TiTaMoCo (space group F-43m) was studied in EAM (force field), where its bulk modulus equals 162 GPa. Sr2Pd6GaAs (space group R-3m) was studied in r²SCAN, where its electrons per atom (filled shells, As 4s) equals 1.5, its band centre from the Fermi level (filled shells, As 4s) equals -12.05 eV, its electrons per atom (filled shells, As 4p) equals 3.8 and its band centre from the Fermi level (filled shells, As 4p) equals -3.81 eV. Ba2RuInO6 (space group Fm-3m) (+1% biaxial strain parallel to (111)) was studied in r²SCAN (remark: not the ground state), where its lowest optical phonon at the zone centre (negative if imaginary) equals 59.22 cm⁻¹. Electrons in BaSi4O9 (space group P-6c2) was studied in HSE06+SOC, where its Seebeck coefficient at 300 K (doping 1e+18 per cm³) equals -430 μV/K, its Seebeck coefficient at 300 K (doping 1e+19 per cm³) equals -238 μV/K, its Seebeck coefficient at 300 K (doping 1e+20 per cm³) equals -84 μV/K and its Seebeck coefficient at 300 K (doping 1e+21 per cm³) equals -30 μV/K.